Simulation summary

When Os on SiGe(001) is calculated with r2SCAN with HSE06 band edges, the n-type SBH is 0.634 eV and the p-type SBH is 0.400 eV.
When Ga substituting for Si at the Y₃Si₅(0001)/Si(111) interface (1.3·10¹⁴ at./cm²) is calculated with r2SCAN (remark: a nearly equal site gives another shift; an idealized interface; this method failed its lab check), the electron barrier height is 0.32 eV and the p-type SBH is 0.46 eV.
When Sc₅Si₃ on top of Si(001) is calculated with r2SCAN with HSE06 band edges (remark: this method failed its lab check), the n-type SBH is 0.17 eV and the p-type SBH is 0.95 eV.
When Au(111) on BaWO4(101) (scheelite structure) is calculated with r2SCAN+rVV10 with HSE06 band edges, the n-type SBH is 3.76 eV.
When fcc Pt(100) deposited on cubic RbHgF₃(100) is calculated with r2SCAN+rVV10 with HSE06 band edges (remark: this method failed a lab check: a barrier's change between two metals on one substrate), the n-type SBH is 0.848 eV and the p-type SBH is 1.38 eV.
When Fm-3m Au(111) on C2/c CaAl4O7(100), fit 2 is calculated with r2SCAN+rVV10 with HSE06 band edges (remark: this method failed a lab check: a barrier's change between two metals on one substrate), the n-type SBH is 3.22 eV and the p-type SBH is 2.65 eV.
We ran r2SCAN with hybrid band edges on the interface between a-Ba₂Y₂O₅ and InP (remark: a learned potential made the glass; this method failed its lab check) and found that its electron injection barrier is 1.801 eV and its hole injection barrier is 1.383 eV.
When Cr₃Si on top of Si(001), with segregated Zn is calculated with r2SCAN with HSE06 band edges (remark: this method failed its lab check), the n-type SBH is 0.64 eV and the p-type SBH is 0.48 eV.